Simulation summary

1. Mg₂CrO₂(BO₃) (space group Pbam, no. 55): r²SCAN+U stiffness coefficient c11 350 GPa, stiffness coefficient c12 108 GPa, stiffness coefficient c13 89.5 GPa, stiffness coefficient c22 402 GPa, stiffness coefficient c23 70.8 GPa, stiffness coefficient c33 301 GPa
2. P4/nmm NdOCl(001) on P-43n Ag3PO4(100): r²SCAN+rVV10 with HSE06 band edges (remark: 4f levels left out) valence band step from Ag₃PO₄ to NdOCl -0.799 eV, conduction band step from Ag₃PO₄ to NdOCl 3.37 eV
3. Ni₉RuGa₂ (space group P4/mmm, no. 123): r²SCAN d ln M/d ln V 1.36, bulk modulus B 207 GPa
4. Tb₃CrSe₆ (space group Pnnm, no. 58): r²SCAN net moment of the non-4f electrons 3 μB per formula unit, non-4f contribution to the magnetisation 0.15 T